Calculated properties

Within r2SCAN, Zr$_{2}$TcIn (Fm$\bar{3}$m, no. 225) is found to have a volume of the unit cell of 317.1 Å³ and a number of atoms in the cell of 16.

InFeBa$_2$O$_6$ (Fm-3m, #225) was studied in PBEsol (remark: not the ground state), where its cell volume V equals 516.1 Å³ and its number of atoms in the cell equals 40.

Au2WSiTe5 (P-1) was studied in r2SCAN+rVV10, where its cell volume equals 1015 Å³, its number of atoms in the cell equals 36 and its volume per atom equals 28.20 Å³.

Sc$_2$Li$_3$RbSb$_2$Te$_2$ (R3m, #160) was studied in r2SCAN+rVV10, where its cell volume V (hexagonal axes, 30 atoms) equals 761.4 Å³.

Within r2SCAN, ZrAu3Al2 (P63/mmc) is found to have a unit cell volume of 210.5 Å³ and a number of formula units Z of 2.

Pd$_2$MgCa$_2$ (Immm, #71) was studied in PBEsol, where its volume of the conventional unit cell (Z = 2) equals 220.3 Å³.

PdCuF$_5$ (Immm, #71) was studied in r2SCAN, where its cell volume V (14 atoms) equals 182.7 Å³ and its volume per atom equals 13.05 Å³.

ZrIr2Zn (Fm-3m) was studied in HSE06, where its conventional cell volume (Z = 4) equals 248.8 Å³.

SiGeO$_4$ (I4$_1$md, #109) was studied in rigid-ion Morse (force field), where its volume of the unit cell (24 atoms) equals 213.5 Å³.

Zn$_4$Ag$_3$RbF$_{12}$ (Im-3, #204) was studied in r2SCAN, where its unit-cell volume (Z = 2) equals 510.8 Å³.

Zr2Nb3N5 (R-3m) was studied in MACE-MPA-0 (machine-learned potential), where its cell volume (hexagonal axes) equals 344.4 Å³, its number of formula units Z equals 3 and its volume per atom equals 11.48 Å³.

In$_3$NbHf$_2$Ti$_6$ (Cmmm, #65) was studied in PBEsol, where its volume of the unit cell equals 443.4 Å³ and its number of atoms in the cell equals 24.